Calculated properties

According to r²SCAN, harmonic, monoclinic Nb2NiSi2 (space group C2/m) has a ratio of upper to lower edge energy of the lowest-energy phonon gap with the r2SCAN meta-GGA (taken as 1 if gapless) of 1.24, a r2SCAN zero-point vibrational energy of 49.1 meV per atom, a vib. entropy (298 K, r2SCAN) of 116.5 J/(mol K) and a volumetric lattice heat capacity C_V/V at 298 K from r2SCAN harmonic phonons of 2.516 MJ/(m³·K). According to r²SCAN, orthorhombic SrCa4Mg2 (space group Cmmm) has a convex hull distance ΔE_hull of 93 meV per atom, an E_coh per atom of 1.90 eV/atom, a Fermi-level density of states of 1.14 per eV per atom, an unenhanced Sommerfeld coefficient γ of 18.76 mJ/(mol K²) and a crystallographic density D_x of 1.79 g/cm³.